According to vdW-DF2, Mo3Se2Te4 (space group P-6m2, #187) (remark: doubtful: it includes the strain energy of another functional's geometry) has an energy of formation of -0.1 eV/atom.
According to r²SCAN, Ca2Zn3Sn (space group Fmmm) has an energy of formation of -0.4 eV/atom.